## Mg2HgSe3 (Cc)
ensemble Monte Carlo (on r²SCAN's valleys corrected by HSE06) results
electron v<sub>avg</sub> from x = 0 to 50 nm under an applied field of 100 kV/cm: 2.21 10⁷ cm/s
v<sub>drift</sub> (electrons, F = 100 kV/cm): 1.24 10⁷ cm/s